ordered Mg0.5Zn0.5S in Pna21, no. 33
functional: r2SCAN
remark: signs depend on the cell's orientation
electro-optic coefficient r33: -0.42 pm/V
electro-optic coefficient r42: 0.35 pm/V
electro-optic coefficient r51: 0.31 pm/V
electro-optic coefficient r13: 0.30 pm/V
electro-optic coefficient r23: 0.28 pm/V

ZrPbO4 in I41md, no. 109
functional: r2SCAN
remark: signs depend on the cell's orientation
electro-optic coefficient r13: 2.04 pm/V
electro-optic coefficient r51: -1.28 pm/V
electro-optic coefficient r33: 0.20 pm/V

monoclinic Mo2BaTeO9
functional: r2SCAN
remark: signs depend on the cell's orientation
electro-optic coefficient r63: 1.81 pm/V
electro-optic coefficient r41: -1.26 pm/V

ordered Ge0.25Si0.75O2 in P3221, no. 154
functional: r2SCAN
remark: signs depend on the cell's orientation
electro-optic coefficient r11: -0.45 pm/V
electro-optic coefficient r41: -0.15 pm/V

GaAlSeS in P3m1
functional: r2SCAN and r2SCAN+rVV10
remark: signs depend on the cell's orientation
electro-optic coefficient r33: -1.57 pm/V
electro-optic coefficient r22: -1.08 pm/V
electro-optic coefficient r51: 0.59 pm/V
electro-optic coefficient r13: 0.45 pm/V

C6H4MoN6O8Zn2 in I-42m, no. 121
functional: r2SCAN and r2SCAN+rVV10
remark: signs depend on the cell's orientation
electro-optic coefficient r63: 0.55 pm/V
electro-optic coefficient r41: 0.21 pm/V

Zr3PbO8 in I-42m, no. 121
functional: r2SCAN
remark: signs depend on the cell's orientation
electro-optic coefficient r41: 3.56 pm/V
electro-optic coefficient r63: 1.93 pm/V

thallium(I) nitrite in P3121, no. 152
functional: r2SCAN
remark: signs depend on the cell's orientation
electro-optic coefficient r41: -2.94 pm/V
electro-optic coefficient r11: 0.90 pm/V

Ga2CaAs2O7 in R32, no. 155
functional: r2SCAN
remark: signs depend on the cell's orientation
electro-optic coefficient r11: -1.83 pm/V
electro-optic coefficient r41: 0.00 pm/V

Tl3AsS3 in R3m, no. 160
functional: r2SCAN and r2SCAN+rVV10
remark: signs depend on the cell's orientation
electro-optic coefficient r51: 3.93 pm/V
electro-optic coefficient r13: 2.13 pm/V
electro-optic coefficient r33: 1.81 pm/V
electro-optic coefficient r22: -0.44 pm/V

MgSrBaAs2 in Cmc21, no. 36
functional: r2SCAN and r2SCAN+rVV10
remark: signs depend on the cell's orientation
electro-optic coefficient r33: -2.15 pm/V
electro-optic coefficient r23: 1.74 pm/V
electro-optic coefficient r42: 1.07 pm/V
electro-optic coefficient r13: 1.03 pm/V
electro-optic coefficient r51: 0.80 pm/V